Simulation summary

* TbAl3 in R-3m: DFT (r2SCAN) (remark: 4f moments left out) net magnetization 0.00 Bohr magnetons per atom
* TiFe3Co8Al4 in R-3m: DFT (r2SCAN) net magnetization 1.00 Bohr magnetons per atom
* ZrTeSe in P3m1: r2SCAN+D4 net magnetization 0.00 Bohr magnetons per atom
* Li4BeP2 in P-4m2: hybrid DFT (HSE06) net magnetization 0.00 Bohr magnetons per atom